First-principles data

r²SCAN gives pyrite-type osmium ditelluride a total magnetic moment of 0.00 μB per formula unit.
r²SCAN predicts that calcium magnesium silicide (CaMgSi) in Pnma has a total spin moment of 0.00 μB per formula unit.